1. AlAsO₄ [Cmmm, No. 65], temperature: 600 K: r²SCAN median heat-carrier speed in the least thermally conductive direction 3.4 km/s, median relaxation time of heat-carrying phonons along the lowest-κ direction 4.2 ps
2. CoInTiS₃ [P2₁/m, No. 11], temperature: 300 K: r²SCAN+rVV10 median velocity of phonons carrying heat along the best-conducting direction 1.6 km/s, median lifetime of heat-carrying phonons along the direction of highest thermal conductivity 1.9 ps
3. Cs3Fe2S4 [Pnma], at 300 K: r²SCAN+rVV10 median heat-carrier speed in the least thermally conductive direction 1.0 km/s, median relaxation time of heat-carrying phonons along the lowest-κ direction 8.5 ps
4. CsFeMo₂O₈ [P-3, No. 147], temperature: 300 K: r²SCAN+U median heat-carrier speed in the least thermally conductive direction 1.2 km/s